Simulation summary

At the r²SCAN+rVV10 level, Ru5Si3(010) (Pbam) on top of Si(110) (Fd-3m) (remark: this method failed a lab check: work of separation) shows a work of separation of 4.19 J m⁻². According to HSE06+SOC, conduction electrons in Ca1 N6 (Fddd) has a peak τ-scaled power factor σS²/τ at 300 K of 6.4 ×10¹⁰ W/(m K² s), a peak τ-scaled power factor σS²/τ at 600 K of 18 ×10¹⁰ W/(m K² s) and a peak τ-scaled power factor σS²/τ at 900 K of 28 ×10¹⁰ W/(m K² s).